Calculated properties

We ran PBEsol+DMFT on γ-iron disilicide (FeSi2) (biaxial ε_∥ = -1%, (111) plane) and found that its linear specific heat coefficient γ is 9.240 mJ/(mol K²).
We ran PBEsol+DMFT on V5Ge3 (P6_3/mcm, no. 193) (biaxial ε_∥ = +3%, (0001) plane) and found that its linear specific heat coefficient γ is 33.080 mJ/(mol K²).
When Au2NiSn (P4/mmm, no. 123) is calculated with PBEsol+DMFT, the linear specific heat coefficient γ is 8.704 mJ/(mol K²).
When CaHgNi4 (F-43m, no. 216) is calculated with PBEsol+DMFT, the linear specific heat coefficient γ is 38.544 mJ/(mol K²).
When IrRu8 (I4/mmm, no. 139) is calculated with PBEsol+DMFT, the linear specific heat coefficient γ is 24.039 mJ/(mol K²).
When Fe2NiAl3 (P4/mmm, no. 123) is calculated with PBEsol+DMFT, the linear specific heat coefficient γ is 25.650 mJ/(mol K²).
We ran PBEsol+DMFT on Ti6O (P-31m) (+2% uniaxial strain along [11-20], other dimensions held) and found that its linear specific heat coefficient γ is 14.413 mJ/(mol K²).
We ran PBEsol+DMFT on HfTiZnIn (P4mm, no. 99) and found that its linear specific heat coefficient γ is 12.676 mJ/(mol K²).
We ran PBEsol+DMFT on Y2TaNbSn2 (P-4m2, no. 115) (shear strain of +1.5% between the [110] and [001] directions) and found that its linear specific heat coefficient γ is 19.062 mJ/(mol K²).
We ran PBEsol+DMFT on ZrNbSi2Bi2 (P4mm, no. 99) (uniaxial strain ε = -1.2% along [001]) and found that its linear specific heat coefficient γ is 4.410 mJ/(mol K²).
We ran PBEsol+DMFT on RhNi3 (Pmmn, no. 59) and found that its linear specific heat coefficient γ is 49.96 mJ/(mol K²).
We ran PBEsol+DMFT on Co4Ni2Pt3 (C2/m, no. 12) and found that its linear specific heat coefficient γ is 232.11 mJ/(mol K²).
When Ta2WTi (Fm-3m) is calculated with PBEsol+DMFT, the linear specific heat coefficient γ is 16.740 mJ/(mol K²).
We ran PBEsol+DMFT on Co4Ni3Pt3Cu2 (I4/mmm, no. 139) and found that its linear specific heat coefficient γ is 217.9 mJ/(mol K²).
When Nb5Mn4Ru (P4/mmm, no. 123) is calculated with PBEsol+DMFT, the linear specific heat coefficient γ is 13.11 mJ/(mol K²).
We ran PBEsol+DMFT on TiW2Sn (Ama2, no. 40) and found that its linear specific heat coefficient γ is 2.972 mJ/(mol K²).
We ran PBEsol+DMFT on MnP-type vanadium monosulfide (VS) (uniaxial strain ε = +1.6% along [100]) and found that its linear specific heat coefficient γ is 7.914 mJ/(mol K²).
When Fe4PtNi (Cmmm, no. 65) (biaxial ε_∥ = -1.6%, (001) plane) is calculated with PBEsol+DMFT, the linear specific heat coefficient γ is 101.28 mJ/(mol K²).
When FeB2 (iron diboride) (P6/mmm, no. 191) is calculated with PBEsol+DMFT, the linear specific heat coefficient γ is 9.198 mJ/(mol K²).
When gamma-molybdenum monocarbide (MoC) (P-6m2, no. 187) (shear strain of +5.4% between the [0001] and [11-20] directions) is calculated with PBEsol+DMFT, the linear specific heat coefficient γ is 1.090 mJ/(mol K²). When unstrained MoC (phase not stated) is measured, the Sommerfeld coefficient is 4.4 mJ/(mol K²) (nearly stoichiometric, composition closest to 1:1).
When the (11-20) surface of Pt3Ni (R-3m, no. 166) (4.1 Å thick) is calculated with PBEsol+DMFT, the linear specific heat coefficient γ is 39.120 mJ/(mol K²).
When TiMoCo6 (P4/mmm, no. 123) (constrained to the TiMoRu6 lattice) is calculated with PBEsol+DMFT, the linear specific heat coefficient γ is 57.712 mJ/(mol K²).
When MnFe2Ni (I4/mmm, no. 139) (biaxial ε_∥ = +1%, (001) plane) is calculated with PBEsol+DMFT, the linear specific heat coefficient γ is 59.72 mJ/(mol K²).
When MoGeO2 (C2/m) (-1% biaxial strain in the (010) plane) is calculated with PBEsol+DMFT, the linear specific heat coefficient γ is 3.028 mJ/(mol K²).